Compound	Space group	Case	Functional	Result
tysonite LaF3	P-3c1	p-type conduction	r2SCAN + spin-orbit coupling	maximum S²σ/τ at 300 K 10 ×10¹⁰ W/(m K² s); maximum S²σ/τ at 600 K 20 ×10¹⁰ W/(m K² s); maximum S²σ/τ at 900 K 20 ×10¹⁰ W/(m K² s)
CsRbAg2HfSe4	P2	-	r2SCAN+rVV10	valence-band separation Ev1 − Ev2 0.15 eV